Computed values

AlSb (space group F-43m) | derived from r2SCAN and from the RPA on formation and cohesion (on r2SCAN's orbitals) | excess of the RPA's formation energy over the functional's -0.06 eV per atom
CrCaOTe₂ (201̄) (space group C2/m), top layer a half layer of Te, then a half layer of Cr, a half layer of Te and Te | r²SCAN | moment within spheres of topmost atoms (Cr) 1.91 μB
Ga₀.₃₇₅Al₀.₆₂₅N/Ga₀.₂₅Al₀.₇₅N heterojunction on a (101̄0) AlN substrate | HSE06+SOC (remark: this method failed a lab check: barrier for holes) | hole barrier from the first layer into the second 0.129 eV
CrLaSbO₆ (space group Cc) | r2SCAN+U | quadrupole coupling size (Cr) 31.7 MHz | highest NQR line (Cr) 15.9 MHz | field gradient Vzz (Sb) 8.30 ×10²¹ V/m² | field gradient's asymmetry (Sb) 0.33 | quadrupole coupling size (Sb) 109 MHz | highest NQR line (Sb) 32.1 MHz
GaCsI₄ (space group I4̄) | r2SCAN+rVV10 | electron density of states mass 0.95 m_e | effective density of conduction states at 300 K 2.3e+19 per cm³ | distance to the next conduction band 1.63 eV | hole mass 2.8 m_e | hole density of states mass 9.4 m_e | effective density of valence states at 300 K 7.2e+20 per cm³
BaCaZr2O6 (space group Imm2) | r2SCAN+rVV10 | volume 13.9 Å³ per atom
ZnBa₂As₂ (110) (space group Ibam), top layer Ba, then As | r2SCAN+rVV10 | outer atoms move out from slab middle (Ba) -0.21 Å
fluorite-type Al₂Pt (space group Fm3̄m) | MS1 | density of states within about 0.2 eV of the Fermi level 0.385 states/eV per atom | mean Fermi velocity 10.18 10⁵ m/s
Fe₂Ca₃N₄ (space group Imm2), at 300 kelvin | r²SCAN | median speed (heat carriers along the best direction) 2.7 km/s | median lifetime (heat carriers along the best direction) 4.0 ps
NiSeS (space group P3m1) | r2SCAN+rVV10 | nearest neighbours (Ni–S) 2.28 Å | nearest neighbours (Ni–Se) 2.36 Å
PbInBaH (space group P3m1) | r2SCAN+rVV10 | energy above hull 4 meV/atom | cohesive energy 3.13 eV/atom | density 7.07 g/cm³ | formation energy with spin-orbit coupling -0.563 eV/atom
Mg4CuAu2 (space group R-3m) | r²SCAN | colour CIELAB (L*) 85 | colour CIELAB (a*) 6 | colour CIELAB (b*) -2 | colour CIELAB (C*) 6
Th₂N₂Te (space group I4/mmm) | HSE | calculated least direct gap 2.34 eV
Co₂TaB₃ (space group Pnma) | r²SCAN | states at the Fermi level 0.35 per eV per atom
InBiBa₂S₅ (space group Cmc2₁), Co substituting for In | r2SCAN+rVV10 with HSE06 band edges (remark: further charges may be stable) | zero phonon line (electron capture at charge 0) 1.50 eV | mean phonon energy (electron capture at charge 0) 31 meV
ZrTiVS6 (space group Cm) | PBEsol+DMFT | largest lasting moment of a d shell in the paramagnet 0.977 μB | largest instantaneous moment of a d shell 1.883 μB | mass enhancement of the quasiparticles 1.936
Ba₄Se₃S (space group R3̄m), at 600 kelvin | r2SCAN+rVV10 | frequency below which heat is carried (50%) 51 cm-1 | frequency below which heat is carried (90%) 90 cm-1
IrYH₅ (space group Immm) | r²SCAN | unscreened plasma energy of free electrons 4.00 eV | least unscreened plasma energy over polarisations 0.77 eV | lowest plasmon 2.64 eV | interband onset 1.53 eV | width of clear window above plasmon 0.00 eV | sunlight absorbed by an opaque piece 61 %
ErCo6Ge6 (space group P6/mmm) | r²SCAN | nearest neighbours (Ge–Ge) 2.41 Å | nearest neighbours (Co–Ge) 2.42 Å | nearest neighbours (Er–Ge) 2.68 Å
Co₂Y₂La (space group C2/c) | r²SCAN | electrons per atom (filled shells, Co 3d) 7.9 | band centre from the Fermi level (filled shells, Co 3d) -1.90 eV
HfWO5 (space group Pm), +2% biaxial strain in the (001) plane | r²SCAN | lattice constant a 6.533 Å | lattice constant b 3.851 Å | lattice constant c 7.336 Å | density 7.963 g/cm³ | mean distance to the nearest neighbour 1.903 Å | shortest distance from Hf to its first shell of neighbours 1.960 Å
LaSc4Mg5 (space group P4/mmm) | r²SCAN | states at the Fermi level 0.91 per eV per atom
CdZn3S3Se (space group R3m), +3% shear strain between [0001] and [11-20] | PET-MAD-S 1.6 (machine-learned potential) (remark: without LO-TO splitting) | highest zone-center phonon 332 cm⁻¹
Fe₂O₉S₂ (space group C2/m) | r2SCAN+U | largest atomic moment 3.71 μB | magnetisation 0.00 T | lead of parallel spins over the best other order -200 meV per magnetic atom